{"compound": "NiRu2Al3", "space_group": "P-3m1", "method": "PBEsol", "mean linear thermal expansion coefficient at 300 K [10⁻⁶/K]": 8.182, "mean Grüneisen parameter at 300 K": 1.745, "heat capacity at constant pressure at 300 K [J/(mol K)]": 133.98, "entropy at 298.15 K [J/(mol K)]": 142.26}
{"compound": "rock-salt HfN", "system": "under 3 GPa", "method": "PET-OMAD-S (machine-learned potential)", "mean linear thermal expansion coefficient at 300 K [10⁻⁶/K]": 5.663, "mean Grüneisen parameter at 300 K": 1.560, "heat capacity at constant pressure at 300 K [J/(mol K)]": 39.22, "entropy at 298.15 K [J/(mol K)]": 44.12, "experiment": "HfN (Fm-3m) at ambient pressure: heat capacity = 40.4 J/(mol K); HfN (cubic, Fm-3m) at ambient pressure: standard entropy = 45.2 J/(mol K) (298 K); HfN (fcc, Fm-3m) at ambient pressure: linear thermal expansion coefficient = 6.9 10⁻⁶/K"}